Nd₂HfS₅ (space group No. 62) by r²SCAN => isochoric heat capacity (50 K) 47.2 J/(mol K), isochoric heat capacity (100 K) 110.4 J/(mol K), isochoric heat capacity (200 K) 166.4 J/(mol K), isochoric heat capacity (298 K) 183.2 J/(mol K), isochoric heat capacity (600 K) 195.2 J/(mol K), isochoric heat capacity (1000 K) 197.6 J/(mol K)